First-principles data

compound  symmetry  theory  energy above the hull (EAH) [meV/atom]  E_coh per atom [eV/atom]  density of states at the Fermi level [per eV per atom]  γ_band [mJ/(mol K²)]  volumetric mass density [g cm⁻³]  formation energy per atom including spin-orbit coupling [eV/atom]
Mg-Nb-Ir compound MgNb2Ir2  #127  DFT-r2SCAN  82  6.23  0.62  7.30  11.42  -0.460